r2SCAN run on ordered Mg0.5Zn0.5Se [R3m] finished: Kurtz–Perry effective second-harmonic generation coefficient dKP = 9.38 pm/V, largest second-harmonic generation d coefficient for all-parallel polarisations = 13.8 pm/V, nonlinear optical Miller delta δM = 0.121 pm/V
r2SCAN run on KAl2(PO4)2F·4H2O [Pba2] finished: Kurtz–Perry effective second-harmonic generation coefficient dKP = 0.44 pm/V, largest second-harmonic generation d coefficient for all-parallel polarisations = 0.58 pm/V, nonlinear optical Miller delta δM = 0.169 pm/V
r2SCAN run on BiScS3 (bismuth scandium sulfide) [R3c] finished: Kurtz–Perry effective second-harmonic generation coefficient dKP = 3.35 pm/V, largest second-harmonic generation d coefficient for all-parallel polarisations = 8.24 pm/V, nonlinear optical Miller delta δM = 0.006 pm/V
r2SCAN run on LiPN2 [I-42d] finished: Kurtz–Perry effective second-harmonic generation coefficient dKP = 2.61 pm/V, largest second-harmonic generation d coefficient for all-parallel polarisations = 3.57 pm/V, nonlinear optical Miller delta δM = 0.098 pm/V
r2SCAN run on Al2CS [P-4m2] finished: Kurtz–Perry effective second-harmonic generation coefficient dKP = 6.36 pm/V, largest second-harmonic generation d coefficient for all-parallel polarisations = 8.69 pm/V, nonlinear optical Miller delta δM = 0.044 pm/V
r2SCAN run on PrBS3 [Pna21] finished: Kurtz–Perry effective second-harmonic generation coefficient dKP = 14.8 pm/V, largest second-harmonic generation d coefficient for all-parallel polarisations = 22.3 pm/V, nonlinear optical Miller delta δM = 0.113 pm/V
r2SCAN run on Ca2Si5N8 [Cc] finished: Kurtz–Perry effective second-harmonic generation coefficient dKP = 0.73 pm/V, largest second-harmonic generation d coefficient for all-parallel polarisations = 1.16 pm/V, nonlinear optical Miller delta δM = 0.026 pm/V
r2SCAN run on AgNO3 [R3c] finished: Kurtz–Perry effective second-harmonic generation coefficient dKP = 10.6 pm/V, largest second-harmonic generation d coefficient for all-parallel polarisations = 15.5 pm/V, nonlinear optical Miller delta δM = 0.745 pm/V
r2SCAN run on defect chalcopyrite CdGa2S4 [I-4] finished: Kurtz–Perry effective second-harmonic generation coefficient dKP = 13.9 pm/V, largest second-harmonic generation d coefficient for all-parallel polarisations = 19.0 pm/V, nonlinear optical Miller delta δM = 0.168 pm/V
r2SCAN run on CaTiSi2O7 [C2] finished: Kurtz–Perry effective second-harmonic generation coefficient dKP = 3.69 pm/V, largest second-harmonic generation d coefficient for all-parallel polarisations = 5.92 pm/V, nonlinear optical Miller delta δM = 0.203 pm/V
r2SCAN run on SrTi2O5 (strontium titanium oxide) [C2] finished: Kurtz–Perry effective second-harmonic generation coefficient dKP = 5.94 pm/V, largest second-harmonic generation d coefficient for all-parallel polarisations = 11.6 pm/V, nonlinear optical Miller delta δM = 0.110 pm/V
r2SCAN run on ZnP4 (zinc phosphide) [P4_12_12] finished: Kurtz–Perry effective second-harmonic generation coefficient dKP = 0.00 pm/V, largest second-harmonic generation d coefficient for all-parallel polarisations = 0.00 pm/V
r2SCAN run on ZnO [P63mc] finished: Kurtz–Perry effective second-harmonic generation coefficient dKP = 12.6 pm/V, largest second-harmonic generation d coefficient for all-parallel polarisations = 24.1 pm/V, nonlinear optical Miller delta δM = 0.300 pm/V
r2SCAN run on ZnGaAlSe4 (zinc gallium aluminum selenide) [I-4] finished: Kurtz–Perry effective second-harmonic generation coefficient dKP = 20.5 pm/V, largest second-harmonic generation d coefficient for all-parallel polarisations = 28.0 pm/V, nonlinear optical Miller delta δM = 0.151 pm/V
r2SCAN run on Li2ZnGeS4 [Pc] finished: Kurtz–Perry effective second-harmonic generation coefficient dKP = 5.76 pm/V, largest second-harmonic generation d coefficient for all-parallel polarisations = 11.5 pm/V, nonlinear optical Miller delta δM = 0.126 pm/V
r2SCAN run on Pb4Zr3TiO12 (lead zirconium titanium oxide) [P1] finished: Kurtz–Perry effective second-harmonic generation coefficient dKP = 5.81 pm/V, largest second-harmonic generation d coefficient for all-parallel polarisations = 10.0 pm/V, nonlinear optical Miller delta δM = 0.053 pm/V